Calculated properties

r²SCAN+U run on Mn3Fe2Ge3O12 [Ia-3d] finished: magnetisation μ0M = 0.26 T
r²SCAN run on Ba4Ga3Si20 [Pm-3n] finished: Vzz(Ga) = 0.98 ×10²¹ V/m², EFG asymmetry parameter η at the Ga site = 0.00, Ga NQCC (absolute value) = 4.07 MHz, highest NQR transition frequency for Ga = 2.04 MHz
r²SCAN+rVV10 run on C9H9NO5S [P-1] finished: effective mass of electrons = 7.50 m_0
r²SCAN+rVV10 with HSE06 band edges run on MoTeS on MoSe2 finished: conduction band step from MoSe2 to MoTeS = -0.873 eV
r²SCAN run on nickel arsenide Ni6As [P4/mmm] finished: Vzz(As) = 0.06 ×10²¹ V/m², EFG asymmetry parameter η at the As site = 0.00, As NQCC (absolute value) = 0.441 MHz, highest NQR transition frequency for As = 0.220 MHz
r²SCAN with HSE06 band edges run on CaGa2Se4 [Fddd], V on Ga's site, site 32h at 0.08 0.3 0.25 finished: photoluminescence linewidth at 300 K for recombination of a valence-band hole with the defect in charge state -1 = 0.35 eV
GGA-PBEsol run on Al6P5As [P-4m2] (remark: without LO-TO splitting) finished: top zone-centre optical mode = 473 cm-1
r²SCAN+rVV10 run on barium calcium rhodium germanide BaCaRh2Ge2 [P4mm] finished: shear modulus = 29.5 GPa, Young's modulus E = 70.8 GPa, ν = 0.20, calculated density = 6.12 g/cc, incompressibility K = 26.2 GPa, universal anisotropy index A^U = 3.9
r²SCAN+rVV10 with HSE06 band edges run on dehydroxylated pyrophyllite (Al2Si4O11) [P-1], antisite Si on the Al sublattice, optimal growth conditions for forming the defect finished: defect formation energy E^f for a mid-gap Fermi level = 0.33 eV
GGA-PBEsol run on Li2CdI4 [I-42m] finished: heat of formation = -1.10 eV per atom
r²SCAN run on tungsten aluminum silicide W2Al3Si [C222_1], (110) surface finished: surface energy per unit area = 2.14 J/m^2
r²SCAN run on CeMgTeO6 [P-31c] finished: distance to the convex hull = 15 meV/atom, E_coh per atom = 5.18 eV per atom, calculated density = 5.68 g/cc, formation energy per atom including spin-orbit coupling = -2.401 eV per atom
HSE06 run on zinc oxide ZnO, complex of Cu on the Zn site and the Li interstitial finished: Eb (energy released on pairing) for (Cu_{Zn}-Li_{i})^• from Cu_{Zn}^× + Li_{i}^• = 0.16 eV, Eb (energy released on pairing) for (Cu_{Zn}-Li_{i})^× from Cu_{Zn}^× + Li_{i}^• + e⁻ = 1.06 eV
r²SCAN+rVV10 run on calcium yttrium copper telluride CaYCuTe3 [P2_1/m] finished: vibrational free energy F_vib at T = 50 K = 20 meV/atom, vibrational free energy F_vib at T = 100 K = 14 meV/atom, vibrational free energy F_vib at T = 200 K = -13 meV/atom, vibrational free energy F_vib at T = 298 K = -52 meV/atom, vibrational free energy F_vib at T = 600 K = -214 meV/atom, vibrational free energy F_vib at T = 1000 K = -490 meV/atom
r²SCAN with HSE06 band edges run on tantalum nitride Ta3N5 [Cmcm], Fe on the Ta site, Wyckoff position 8f (0, 0.13, 0.56), chemical potentials set by the host's decomposition products (remark: further charges may be stable) finished: formation energy at the VBM for charge state +2 = 2.17 eV, formation energy at the VBM for charge state +1 = 3.70 eV, formation energy at the VBM for charge state 0 = 4.12 eV, formation energy at the VBM for charge state -1 = 4.98 eV, formation energy at the VBM for charge state -2 = 6.21 eV
r²SCAN run on intermetallic Y2Ni2Ga [Immm] (remark: metallic, and in good metals electrons carry most of the heat) finished: κe (Wiedemann–Franz, 300 K) = 24 W/m-K, Pugh ratio (K/G) = 2.73, longitudinal wave velocity = 4.72 km/s, shear wave velocity = 2.34 km/s, average sound velocity = 2.63 km/s, Debye characteristic temperature = 297 K, minimum phonon thermal conductivity = 0.75 W/m-K
r²SCAN run on intermetallic TiTa6W2 [C2/m] finished: Vzz(Ti) = -1.88 ×10²¹ V/m², EFG asymmetry parameter η at the Ti site = 0.49, Ti NQCC (absolute value) = 11.3 MHz, highest NQR transition frequency for Ti = 2.35 MHz, Vzz(W) = 5.22 ×10²¹ V/m², EFG asymmetry parameter η at the W site = 0.88
r²SCAN run on shirokshinite (KNaMg2Si4O10F2) finished: single-crystal elastic constant C44 = 7.8 GPa, single-crystal elastic constant C55 = 3.1 GPa, single-crystal elastic constant C66 = 76.1 GPa, single-crystal elastic constant C15 = 1.1 GPa, single-crystal elastic constant C25 = -0.8 GPa, single-crystal elastic constant C35 = 0.2 GPa
MS2 run on mercury zinc telluride HgZnTe2 [P-4m2], +3% biaxial strain in (001), no Poisson relaxation (remark: doubtful: the gap is so narrow that the bands may be crossed or inverted) finished: computed direct band gap = 0.098 eV
r²SCAN+U+rVV10 run on thallium chromium bromide Tl2CrBr4 [I4/mmm] finished: abs(m_spin) on Cr (SOC) = 3.63 Bohr magnetons, net μ_spin (SOC) = 4.00 μB per formula unit
r²SCAN+U run on MgV4O4(PO4)4 [P-1] finished: effective mass of electrons = 5.30 m_0
GGA-PBEsol run on AgInSn [F-43m] finished: min. optical phonon freq. at Γ (imag. as negative) = 64.48 cm-1
r²SCAN run on intermetallic Sc2Pt5Au [Pbam] finished: heat of formation = -1.06 eV per atom
r²SCAN run on intermetallic Mn5RhIr4Pd [P4/mmm] (remark: the magnetic order is undecided) finished: largest atomic magnetic moment = 4.07 Bohr magnetons, magnetisation μ0M = 0.00 T, magnitude of the spin polarization at the Fermi level = 0.00 %, FM stabilisation energy against the most favourable competing order = -186 meV per magnetic atom